We ran DFT-r2SCAN on Zn7Co5Ca (space group Imm2, #44) and found that its d ln M/d ln V is 0.65 and its hydrostatic bulk modulus is 111 GPa.
When AlNi5Te2 (space group I4/mmm, #139) is calculated with r²SCAN+rVV10, the d ln M/d ln V is 4.51 and the hydrostatic bulk modulus is 45.5 GPa.
When VPt9Al2 (space group P4/mmm) is calculated with DFT-r2SCAN, the d ln M/d ln V is 1.96 and the hydrostatic bulk modulus is 251 GPa.
When FeMn3Sr6O14 (space group Amm2, #38) is calculated with r²SCAN+U, the d ln M/d ln V is 0.43 and the hydrostatic bulk modulus is 145 GPa.
We ran DFT-r2SCAN on FeRhIr2 (space group I-4m2) and found that its d ln M/d ln V is 0.72 and its hydrostatic bulk modulus is 288 GPa.
When Sc3MgCo (space group P21/m) is calculated with DFT-r2SCAN, the d ln M/d ln V is 1.05 and the hydrostatic bulk modulus is 54.1 GPa.
We ran DFT-r2SCAN on Co2GdB2 (space group I4/mmm, #139) and found that its d ln M/d ln V is 0.08 and its hydrostatic bulk modulus is 146 GPa.
We ran DFT-r2SCAN on trimanganese dinitride (space group R-3c, #167) and found that its d ln M/d ln V is 0.86 and its hydrostatic bulk modulus is 106 GPa.
We ran DFT-r2SCAN on SnFeTi (space group Pnma, #62) and found that its d ln M/d ln V is 1.38 and its hydrostatic bulk modulus is 98.6 GPa.
We ran DFT-r2SCAN on TaVCo (space group Amm2) and found that its d ln M/d ln V is 3.46 and its hydrostatic bulk modulus is 207 GPa.
We ran DFT-r2SCAN on InSc2Y (space group P4/mmm, #123) and found that its d ln M/d ln V is 0.54 and its hydrostatic bulk modulus is 57.2 GPa.
We ran DFT-r2SCAN on AlMnRu2 (space group P4/mmm, #123) and found that its d ln M/d ln V is 1.03 and its hydrostatic bulk modulus is 215 GPa.
When Al2Co15Ce2 (space group R-3m, #166) is calculated with DFT-r2SCAN, the d ln M/d ln V is 0.80 and the hydrostatic bulk modulus is 153 GPa.
We ran DFT-r2SCAN on CoFe3P4 (space group Pm, #6) and found that its d ln M/d ln V is 4.25 and its hydrostatic bulk modulus is 185 GPa.
We ran DFT-r2SCAN on Fe2CrMgB4 (space group Pmmm, #47) and found that its d ln M/d ln V is 1.90 and its hydrostatic bulk modulus is 162 GPa.
We ran DFT-r2SCAN on SnSc3 (space group Pm-3m, #221) and found that its d ln M/d ln V is 0.30 and its hydrostatic bulk modulus is 69.7 GPa.